Simulation summary

At the rVV10 level, ReMo3SSe7 (P3m1) (remark: another spin order may be lower) shows a magnetic moment of 0.50 μB per formula unit.

According to r²SCAN, Ti₂VWC₄ (#10) has a net magnetic moment per f.u. of 0.00 Bohr magnetons.